Computed values

| compound | space group | functional | remark | result |
|---|---|---|---|---|
| HfNb$_3$N$_4$ | Pm-3m, No. 221 | SevenNet-l3i5 (machine-learned potential) | - | conventional cell volume (Z = 1) 89.50 Å³; volume per atom 11.19 Å³ |
| MgO (magnesium monoxide) | R3m, No. 160 | PET-OMAD-S (machine-learned potential) | - | conventional cell volume (hexagonal axes, 24 atoms) 287.6 Å³ |
| SrFeOsO6 | P312 | HSEsol | doubtful | conventional cell volume (Z = 1) 115.9 Å³ |
| GeSi$_8$C | R3m, No. 160 | GFN1-xTB (tight binding) | - | conventional cell volume (hexagonal axes, Z = 3) 599.0 Å³ |
| YGa2AlN4 | Pm | PET-OMAD-S+D3(BJ) (machine-learned potential) | - | conventional cell volume (8 atoms) 99.03 Å³ |
| hcp lanthanum metal | P6$_3$/mmc, No. 194 | GGA-PBEsol | - | conventional cell volume (2 atoms) 68.97 Å³; volume per atom 34.48 Å³ |
| HfZr$_5$C$_5$ | Cm, No. 8 | r²SCAN | - | conventional cell volume (22 atoms) 313.1 Å³ |
| VGeSi | I4mm, No. 107 | LDA | - | conventional cell volume (Z = 2) 78.42 Å³ |
| GaAlO$_3$ | P2$_1$, No. 4 | GGA-PBEsol | - | conventional cell volume 138.8 Å³; number of formula units Z 2 |
| CoFe$_4$Te$_4$ | I4, No. 79 | r²SCAN | - | conventional cell volume 363.8 Å³; number of atoms in the cell 18 |
| Sr2HfRuO6 | I4/m, No. 87 | GGA-PBEsol | - | conventional cell volume 252.4 Å³; number of formula units Z 2; volume per atom 12.62 Å³ |
| CuFe | R-3m | GGA-PBEsol | - | conventional cell volume (hexagonal axes, Z = 3) 67.03 Å³; volume per atom 11.17 Å³ |
| Rh$_5$Si$_2$Ge | Pbam, No. 55 | MACE-MPA-0 (machine-learned potential) | - | conventional cell volume (16 atoms) 221.5 Å³; volume per atom 13.84 Å³ |
| PdZn$_3$ | P6$_3$/mmc, No. 194 | HSE | - | conventional cell volume (Z = 2) 114.3 Å³ |
| Ba$_2$ZrSnO$_6$ | P4/mmm, No. 123 | rigid-ion Morse (force field) | - | conventional cell volume 144.3 Å³; number of atoms in the cell 10 |
| ordered PbS$_{0.5}$Se$_{0.5}$ | C2/m, No. 12 | GGA-PBEsol | - | conventional cell volume 432.5 Å³; number of atoms in the cell 16; volume per atom 27.03 Å³ |